DFT results

1. γ-TiAl (P4/mmm): WC cell volume V (2 atoms) 31.87 Å³
2. Na2ZrF6 (No. 162): PBE unit cell volume 132.1 Å³, number of atoms in the cell 9
3. Rb2CuVS4 (No. 70): optB88-vdW cell volume V 1678 Å³, number of formula units Z 8, volume per atom 26.22 Å³
4. Ho2Rh3Sn5 (Cmc21): r2SCAN unit cell volume 832.8 Å³, number of formula units Z 4, volume per atom 20.82 Å³
5. Sc3SnS2 (No. 12): r2SCAN volume of the unit cell (Z = 2) 237.9 Å³
6. Pb2GeTeSe2 (No. 12): r2SCAN unit-cell volume 342.5 Å³, number of formula units Z 2, volume per atom 28.54 Å³
7. BeCoSiO4 (No. 24): r2SCAN unit-cell volume 266.3 Å³, number of formula units Z 4
8. Pt4SiGe3 (No. 6): PBE volume of the unit cell 132.9 Å³, number of formula units Z 1
9. BaPt3P (No. 129): r2SCAN unit cell volume (Z = 2) 194.8 Å³
10. Na3GeTe3 (No. 14): r2SCAN+rVV10 unit cell volume (28 atoms) 871.1 Å³, volume per atom 31.11 Å³
11. AgCo7 (No. 123): EAM (force field) unit cell volume (Z = 1) 95.87 Å³, volume per atom 11.98 Å³
12. WMo2SnSe8 (No. 156): vdW-DF2 conventional cell volume 299.2 Å³, number of atoms in the cell 12